1. DyAgSe2 (P212121): r2SCANh mean atomic volume 24.8 Å³/atom
2. TiNbGaAl (Pmmm), -2% biaxial strain in the (100) plane: PBEsol lowest zone-centre optic mode frequency (negative when imaginary) 163.1 1/cm
3. In on 6H-SiC(0001): r2SCAN with HSE06 band edges (remark: this method failed its lab check) electron Schottky barrier 0.91 eV, hole Schottky barrier 2.00 eV [experiment: In on SiC (6H): Schottky barrier for electrons = 0.84 eV (300 K, n-type, I-V)]
4. Hg3ZnSe2Te2 (P3m1): r2SCANh calculated electronic band gap 0.21 eV